r²SCAN gives YNi₄P₃ [P4/mmm] a shear modulus of elasticity of 80 GPa and an elastic modulus (E) of 208 GPa.